Computed values

| Formula | Space group | Method | Curie temperature (Tc) [K] | Mean-field ordering temperature [K] | Weiss temperature [K] | Energy span of the magnon dispersion [meV] |
|---|---|---|---|---|---|---|
| cubic Al₁₂V | Im3̄ | r²SCAN | 465 | 603 | 603 | 400 |